Calculated properties

| Compound | Theory | Volume of the conventional unit cell [Å³] | Number of formula units Z |
|---|---|---|---|
| cubic SrVO₃ | SevenNet-0 (machine-learned potential) | 59.63 | 1 |